{"formula": "chalcopyrite ZnGeSb2", "sg": "I-42d", "xc": "HSEsol", "magnetic moment per formula unit [μB]": 0.00}
{"formula": "LiSc2Cu", "sg": "F-43m", "xc": "DFT-r2SCAN", "total magnetic moment per formula unit [μB]": 0.00}
{"formula": "Ti3P", "sg": "Cmcm", "xc": "DFT-r2SCAN", "total spin moment [μB/formula unit]": 0.00}
{"formula": "La2OSeF2", "sg": "R-3m", "xc": "r2SCAN+rVV10", "total magnetic moment [μB/formula unit]": 0.00}
{"formula": "Fe5Pt6Al", "sg": "Cmmm", "xc": "DFT-r2SCAN", "net moment per formula unit [μB]": 17.77}
{"formula": "LiV2O3(OH)", "sg": "P21/m", "xc": "r2SCAN+U+rVV10", "magnetic moment [μB per formula unit]": 4.0}
{"formula": "Li2PbRuCl8", "sg": "P-1", "xc": "r2SCAN+rVV10", "total magnetization per formula unit [μ_B]": 0.00}
{"formula": "KNd2NbO6", "sg": "C2/m", "xc": "r2SCAN+rVV10", "remark": "4f moments left out", "magnetic moment [μB/formula unit]": 0.00}
{"formula": "CaFe2O4-type calcium gallate", "xc": "r2SCAN0", "total magnetic moment per formula unit [μB]": 0.00}
{"formula": "Ca3ZrN4", "sg": "I4/mmm", "xc": "r2SCAN+rVV10", "magnetic moment per formula unit [μB]": 2.0}
{"formula": "Pt4SbSe3", "sg": "P-42m", "xc": "DFT-r2SCAN", "total spin moment per formula unit [μB]": 0.00}
{"formula": "Li2MnScSe4", "sg": "P2/m", "xc": "DFT-r2SCAN", "net magnetic moment [μB per formula unit]": 4.0}
{"formula": "inverse spinel NFO", "sg": "Imma", "xc": "revPBE", "total magnetic moment [μB per formula unit]": 2.00}
{"formula": "rhombohedral perovskite lanthanum chromium oxide", "xc": "r2SCAN+U", "net moment per formula unit [μB]": 0.00}
{"formula": "dittmarite-type KH2MnPO5", "xc": "DFT-HSE06", "remark": "not the ground state", "total spin moment per formula unit [μB]": 5.0}
{"formula": "Zn3O2Se", "sg": "P61", "xc": "r2SCAN+rVV10", "magnetic moment per formula unit [μB]": 0.00}
{"formula": "CoO(SO4)", "sg": "C2/c", "xc": "r2SCAN+U", "total spin moment [μB/formula unit]": 0.00}
{"formula": "Zr4SiTe2Cl2", "sg": "I4/mmm", "xc": "r2SCAN+rVV10", "remark": "the magnetic order is undecided", "magnetic moment [μB per formula unit]": 2.2}
{"formula": "Ac2PtSe", "sg": "R-3m", "xc": "r2SCAN+rVV10", "total magnetization per formula unit [μ_B]": 0.00}
{"formula": "MnCd2S3", "sg": "I-4m2", "xc": "r2SCAN+rVV10", "magnetic moment [μB/formula unit]": 0.00}
{"formula": "CuRuS3", "sg": "R-3c", "xc": "r2SCAN+rVV10", "total magnetization per formula unit [μ_B]": 0.00}
{"formula": "YAlO3", "sg": "Pnma", "xc": "DFT-HSE06", "total magnetic moment [μB per formula unit]": 0.00}
{"formula": "Bi2WO6", "sg": "Pca21", "xc": "DFT-PBEsol", "total magnetic moment [μB per formula unit]": 0.00}
{"formula": "europium(III) tungstate", "sg": "C2/c", "xc": "DFT-r2SCAN", "total spin moment [μB/formula unit]": 12.00}
{"formula": "A15 Mo3Si", "sg": "Pm-3n", "xc": "DFT-r2SCAN", "total spin moment [μB/formula unit]": 0.00}
{"formula": "GeAs2O5", "sg": "Pbcn", "xc": "DFT-r2SCAN", "magnetic moment [μB per formula unit]": 0.00}
{"formula": "Fe2PdSn", "sg": "P3m1", "xc": "DFT-r2SCAN", "remark": "the magnetic order is undecided", "magnetic moment [μB/formula unit]": 5.4}
{"formula": "HfMnPb", "sg": "P4/nmm", "xc": "DFT-r2SCAN", "total magnetization per formula unit [μ_B]": 0.00}
{"formula": "LiBa2LuSi2", "sg": "Pmc21", "xc": "r2SCAN+rVV10", "magnetic moment [μB/formula unit]": 0.00}
{"formula": "Ti2V2Pd", "sg": "I4/mmm", "xc": "DFT-r2SCAN", "magnetic moment [μB/formula unit]": 0.00}
{"formula": "Cs2MnFeC6N6", "sg": "Fm-3m", "xc": "DFT-r2SCAN", "total spin moment per formula unit [μB]": 5.00}
{"formula": "Ba2UAg2S5", "sg": "C2/m", "xc": "optB88-vdW+U+SOC", "net magnetic moment [μB per formula unit]": 1.60}